Simulation summary

* LuSc3S4F4 in I4mm: PBEsol volume 13.8 Å³/atom
* Cu2ZnSnS4 in Pmn21, Sn vacancy, in the growth that favours it most: r²SCAN with HSE06 band edges formation energy with Fermi level at valence band top (charge 0) 3.52 eV
* GaVO4 in I-4: r2SCAN (remark: without LO-TO splitting) highest zone-center phonon 989 cm-1
* Hf6MnGa2 in P-62m: r2SCAN largest spin moment within a sphere 2.48 μB
* Al2SeS2 in C2/m, at 300 K: r²SCAN+rVV10 lattice thermal conductivity (a) 0.50 W/(m K), lattice thermal conductivity (b) 9.0 W/(m K), lattice thermal conductivity (c) 3.8 W/(m K)
* HfCrB4 in Cmmm: r2SCAN magnetic moment 0.00 μB/atom
* dehydroxylated pyrophyllite (Al2Si4O11), Ti_Al center: r²SCAN+rVV10 with HSE06 band edges zero phonon line (hole capture at charge 0) 3.22 eV, relaxation energy (hole capture at charge 0) 1.10 eV, mean phonon energy (hole capture at charge 0) 101 meV, lower bound on the Huang Rhys factor (hole capture at charge 0) 10.9, classical barrier to nonradiative capture (hole capture at charge 0) 1.02 eV, emission peak if radiative (hole capture at charge 0) 2.12 eV
* Mo(110) on a KHgF3(110) substrate: r²SCAN+rVV10 (remark: this method failed a lab check: work of separation) work of separation 2.72 J/m²
* scheelite strontium tungsten oxide: AFQMC on cohesion (against r²SCAN) correction by AFQMC to the cohesive energy 0.00 eV per atom
* Ba6Se4S in C2/m, ε_biax = +1% in the (100) plane: PET-OMat-S (machine-learned potential) volume 40.0 Å³/atom
* Ti2CoNi in P4/mmm: r2SCAN nearest neighbours (Ti–Co) 2.59 Å, nearest neighbours (Ti–Ni) 2.59 Å
* Ca2AlWO6 in P21/c: r²SCAN+U highest phonon frequency 846 cm-1, mean phonon frequency 369 cm-1, Debye temperature of the mean phonon frequency 708 K, widest phonon gap 62 cm-1, zero point energy 68.7 meV/atom, isochoric specific heat at 298 K 0.488 J/(g K)
* hexagonal Cs2NaFeF6, T/K = 300: r²SCAN+U lattice thermal conductivity 1.1 W/(m K), isotopically pure lattice thermal conductivity 1.1 W/(m K), lattice thermal conductivity in 100 nm grains 0.91 W/(m K), lattice thermal diffusivity 0.50 mm²/s, isochoric heat capacity 2.15 MJ/(m³ K), heat capacity weighted anharmonic linewidth percent of frequency 5.7
* Sr3La2YTe6 in C2/m: r²SCAN+rVV10 formation energy -1.85 eV/atom
* La2Pd2Sb in P4/mbm: r2SCAN resistivity times mean free path along worst axis 34.4 ×10⁻¹⁶ Ω m²
* La3NiGa10 in Pmmm: r2SCAN permittivity at 633 nm (ε1) 1.8, permittivity at 633 nm (ε2) 24